DFT results

crystal	symmetry	theory	result
cobalt palladium germanide Co2PdGe2	#127	DFT (r2SCAN)	unscreened Drude plasma energy 3.43 eV; unscreened plasma energy (minimum over polarisation directions) 3.02 eV; lowest plasmon energy 14.55 eV; opaque-surface solar absorptance α_sol 49 %; visible light transmission (VLT) through a 10 nm film 33 %; width of the hyperbolic frequency range 0.00 eV
Hf-Au-Zn compound HfAu6Zn6	#191	DFT (r2SCAN)	unscreened Drude plasma energy 4.00 eV; unscreened plasma energy (minimum over polarisation directions) 3.48 eV; lowest plasmon energy 11.78 eV; −Re(ε)/Im(ε) at a wavelength of 633 nm 0.17; opaque-surface solar absorptance α_sol 34 %; visible light transmission (VLT) through a 10 nm film 17 %
yttrium aluminum germanide Y2Al2Ge	#63	DFT (r2SCAN)	unscreened Drude plasma energy 3.24 eV; unscreened plasma energy (minimum over polarisation directions) 2.07 eV; lowest plasmon energy 14.46 eV; opaque-surface solar absorptance α_sol 50 %; visible light transmission (VLT) through a 10 nm film 26 %; width of the hyperbolic frequency range 0.00 eV
Ti2TaNi2Al5	P4/mbm	DFT (r2SCAN)	unscreened Drude plasma energy 2.74 eV; lowest plasmon energy 17.42 eV; −Re(ε)/Im(ε) at a wavelength of 633 nm 0.09; opaque-surface solar absorptance α_sol 43 %; visible light transmission (VLT) through a 10 nm film 26 %; width of the hyperbolic frequency range 0.00 eV
scandium osmium oxide Sc3OsO	#63	DFT (r2SCAN)	unscreened Drude plasma energy 2.47 eV; unscreened plasma energy (minimum over polarisation directions) 1.70 eV; lowest plasmon energy 13.12 eV; opaque-surface solar absorptance α_sol 52 %; visible light transmission (VLT) through a 10 nm film 27 %; width of the hyperbolic frequency range 0.00 eV
ZnGa5Bi	P4/mmm	DFT (r2SCAN)	unscreened Drude plasma energy 8.59 eV; unscreened plasma energy (minimum over polarisation directions) 8.18 eV; lowest plasmon energy 13.62 eV; −Re(ε)/Im(ε) at a wavelength of 633 nm 2.0; opaque-surface solar absorptance α_sol 13 %; visible light transmission (VLT) through a 10 nm film 11 %
Y-Pt-Zn-Al compound YPt4ZnAl2	#166	DFT (r2SCAN)	unscreened Drude plasma energy 5.30 eV; unscreened plasma energy (minimum over polarisation directions) 3.56 eV; lowest plasmon energy 17.06 eV; −Re(ε)/Im(ε) at a wavelength of 633 nm 0.54; opaque-surface solar absorptance α_sol 34 %; visible light transmission (VLT) through a 10 nm film 23 %
Ti-Fe-Co compound Ti4FeCo3	#123	DFT (r2SCAN)	unscreened Drude plasma energy 4.43 eV; lowest plasmon energy 8.85 eV; opaque-surface solar absorptance α_sol 47 %; visible light transmission (VLT) through a 10 nm film 18 %; width of the hyperbolic frequency range 0.00 eV; mean imaginary part of the interband dielectric function from 800 to 2500 nm 14
Co-Rh-Al compound CoRhAl2	#123	DFT (r2SCAN)	unscreened Drude plasma energy 4.57 eV; unscreened plasma energy (minimum over polarisation directions) 4.13 eV; lowest plasmon energy 20.26 eV; opaque-surface solar absorptance α_sol 47 %; visible light transmission (VLT) through a 10 nm film 26 %; width of the hyperbolic frequency range 0.00 eV
Ta-Ni-Ir compound TaNiIr2	#123	DFT (r2SCAN)	unscreened Drude plasma energy 4.16 eV; unscreened plasma energy (minimum over polarisation directions) 3.59 eV; lowest plasmon energy 15.12 eV; opaque-surface solar absorptance α_sol 41 %; visible light transmission (VLT) through a 10 nm film 10 %; width of the hyperbolic frequency range 0.00 eV
Y-Ni-Al compound YNiAl	#57	DFT (r2SCAN)	unscreened Drude plasma energy 3.19 eV; unscreened plasma energy (minimum over polarisation directions) 2.91 eV; lowest plasmon energy 14.17 eV; −Re(ε)/Im(ε) at a wavelength of 633 nm 0.19; opaque-surface solar absorptance α_sol 42 %; visible light transmission (VLT) through a 10 nm film 31 %
Ca-Rh-Al compound Ca2Rh2Al3	#12	DFT (r2SCAN)	unscreened Drude plasma energy 3.96 eV; unscreened plasma energy (minimum over polarisation directions) 2.89 eV; lowest plasmon energy 14.29 eV; −Re(ε)/Im(ε) at a wavelength of 633 nm 0.36; opaque-surface solar absorptance α_sol 42 %; visible light transmission (VLT) through a 10 nm film 39 %
Pd6Ge2Sb	#189	DFT (r2SCAN)	unscreened Drude plasma energy 4.26 eV; unscreened plasma energy (minimum over polarisation directions) 4.14 eV; lowest plasmon energy 14.96 eV; −Re(ε)/Im(ε) at a wavelength of 633 nm 0.09; opaque-surface solar absorptance α_sol 40 %; visible light transmission (VLT) through a 10 nm film 22 %
Ba-Sr-Rh-Au compound Ba6Sr2RhAu	#225	DFT (r2SCAN)	unscreened Drude plasma energy 2.32 eV; lowest plasmon energy 4.31 eV; width Δ(ħω) of the transparency band above the plasmon 0.00 eV; −Re(ε)/Im(ε) at a wavelength of 633 nm 0.59; opaque-surface solar absorptance α_sol 45 %; visible light transmission (VLT) through a 10 nm film 48 %
scandium molybdenum nitride ScMoN2	#166	DFT (r2SCAN)	unscreened Drude plasma energy 3.44 eV; lowest plasmon energy 12.92 eV; opaque-surface solar absorptance α_sol 47 %; mean imaginary part of the interband dielectric function from 800 to 2500 nm 27
Y-Sc-Pt-In compound YScPt4In2	#187	DFT (r2SCAN)	unscreened Drude plasma energy 4.56 eV; unscreened plasma energy (minimum over polarisation directions) 3.85 eV; lowest plasmon energy 11.97 eV; −Re(ε)/Im(ε) at a wavelength of 633 nm 0.09; opaque-surface solar absorptance α_sol 42 %; visible light transmission (VLT) through a 10 nm film 34 %